[DFT (r2SCAN)] Ag2FeO3 (C2): theoretical density = 6.92 g/cm3, energy relative to competing phases = 43 meV per atom, atomization energy per atom = 3.91 eV per atom, electronic density of states at the Fermi level N(E_F) = 0.08 per eV per atom
[r2SCAN+rVV10] Br4 Ga1 K1 (#88): theoretical density = 3.64 g/cm3, energy relative to competing phases = 21 meV per atom, atomization energy per atom = 2.98 eV per atom
[DFT (PBE)] MgBe2F6 (I-42m): theoretical density = 1.31 g/cm3, energy relative to competing phases = 38 meV per atom, atomization energy per atom = 5.07 eV per atom
[DFT (r2SCAN)] Os (#191), nonmagnetic calculation: theoretical density = 20.39 g/cm3, atomization energy per atom = 6.90 eV per atom, electronic density of states at the Fermi level N(E_F) = 1.264 per eV per atom; vs lab value: Os (P63/mmc): cohesive energy = 787 kJ/mol (enthalpy of atomization at 298 K); Os (hcp, P63/mmc): density = 22.5 g/cm³ (293 K)